Computed values

r2SCAN meta-GGA run on MoFe₄Rh (space group F4̄3m) finished: plasma frequency ωp = 3.14 eV, vF,rms = 2.47 ×10⁵ m/s, ρλ = 13.7 ×10⁻¹⁶ Ω m², spin polarization of the current = 1 %